DFT results

| Compound | Space group | Theory | Unit cell volume [Å³] | Number of atoms in the cell |
|---|---|---|---|---|
| LiIrGe | P4/nmm | PBEsol | 98.34 | 6 |